Simulation summary

* La5YGa6 (Cmmm, #65): r²SCAN L* value 83, a* value -3, b* -1, chroma C* 3
* Ca2CoO4 (Immm, #71): r²SCAN+U L* value 57, a* value -1, b* 6, chroma C* 6
* CaCu2ZnAl (Imm2, #44): r²SCAN L* value 91, a* value -5, b* 10, chroma C* 11
* ZrNiB4 (Cmmm, #65): r²SCAN L* value 74, a* value -1, b* 7, chroma C* 7
* SrZrSb2 (R3m, #160): r²SCAN+rVV10 L* value 64, a* value 1, b* -7, chroma C* 7
* Ag3Au2Zn (Cmmm, #65): r²SCAN L* value 92, a* value 2, b* 11, chroma C* 11
* Zr6FeAu2 (P-62m, #189): r²SCAN L* value 79, a* value 2, b* 0.00, chroma C* 2
* TaW7 (P4/mmm, #123): r²SCAN L* value 79, a* value 2, b* 2, chroma C* 3
* TaNb (Pm-3m, #221): r²SCAN L* value 72, a* value 5, b* -4, chroma C* 6
* FeRhAl2 (I4/mmm, #139): r²SCAN L* value 79, a* value -2, b* 11, chroma C* 12
* SrIn3Al (I4mm, #107): r²SCAN L* value 82, a* value 2, b* -8, chroma C* 8
* Mg3AgGa2 (P4/mmm): r²SCAN L* value 90, a* value 6, b* 4, chroma C* 7
* TmNi4In (F-43m): r²SCAN L* value 76, a* value 4, b* 4, chroma C* 6
* Ti2SbSe6 (C2/m): r²SCAN+rVV10 L* value 61, a* value 6, b* -1, chroma C* 6
* Sc2Rh5Ir (Pbam, #55): r²SCAN L* value 88, a* value -3, b* 16, chroma C* 16
* La2Ni4SnAs3 (P-4m2, #115): r²SCAN L* value 73, a* value 0.00, b* 4, chroma C* 4
* CrMnRh2 (P4/mmm, #123): r²SCAN L* value 81, a* value 1, b* -4, chroma C* 5
* Pd5Zn4In (P4/mmm): r²SCAN L* value 79, a* value 6, b* 14, chroma C* 16
* Hf3GeB (Cmcm, #63): r²SCAN L* value 75, a* value 0.00, b* 10, chroma C* 10
* YIrGa3 (P21/m, #11): r²SCAN L* value 77, a* value -2, b* 0.00, chroma C* 2
* CaSi3 (I4/mmm, #139): r²SCAN L* value 81, a* value 3, b* 4, chroma C* 5
* Pt2CuSn (I4/mmm, #139): r²SCAN L* value 75, a* value 2, b* 0.00, chroma C* 2
* CaNiPN (P4/nmm): r²SCAN L* value 54, a* value -8, b* -7, chroma C* 10
* MnCoIrGa (F-43m, #216): r²SCAN L* value 77, a* value -2, b* 1, chroma C* 2
* Pt3In (P63/mmc, #194): r²SCAN L* value 84, a* value -2, b* 2, chroma C* 3
* CoIn (P6/mmm, #191): r²SCAN L* value 79, a* value -3, b* 3, chroma C* 4
* ZnGa2Al (P4/mmm): r²SCAN L* value 97, a* value -1, b* 0.00, chroma C* 1
* YScMgAl (F-43m, #216): r²SCAN L* value 80, a* value 0.00, b* 2, chroma C* 2
* La3Mg4Si4 (Immm, #71): r²SCAN L* value 73, a* value -2, b* -4, chroma C* 5
* NiGeAs (Pmn21, #31): r²SCAN L* value 79, a* value 0.00, b* -2, chroma C* 2
* La2InGa4Al3 (P-4m2): r²SCAN L* value 83, a* value 1, b* -1, chroma C* 1
* Co3Al3Si (R-3m, #166): r²SCAN L* value 74, b* 13, chroma C* 13